Computed values

With r²SCAN, we obtain for BaCo2Si2 (I4/mmm, #139) a cell volume of 186.8 Å³, a number of formula units Z of 2 and a volume per atom of 18.68 Å³. With GGA-PBEsol, we obtain for Au7Ru (Fm-3m, #225) a unit cell volume of 528.2 Å³ and a number of atoms in the cell of 32. With GGA-PBEsol, we obtain for AuSr2Zn (Amm2, #38) a volume of the unit cell of 233.1 Å³ and a number of formula units Z of 2. With r2SCAN+rVV10, we obtain for ordered BPNBr2Cl3 (Cmce, #64) a unit cell volume of 1579 Å³, a number of atoms in the cell of 64 and a volume per atom of 24.67 Å³. Calculations on B2CCoRhY (I-4m2, #119) with SevenNet-0 (machine-learned potential) yield a cell volume V (12 atoms) of 140.0 Å³. Calculations on Al2NP (P-4m2, #115) with r²SCAN yield a unit cell volume of 59.03 Å³, a number of formula units Z of 1 and a volume per atom of 14.76 Å³. Calculations on Ge2Sb2S5 (Cm) with LDA yield a unit-cell volume of 394.9 Å³, a number of formula units Z of 2 and a volume per atom of 21.94 Å³. Calculations on AlFe2Ni2 (R-3m, #166) with optB86b-vdW yield a cell volume V (hexagonal axes, 15 atoms) of 171.8 Å³.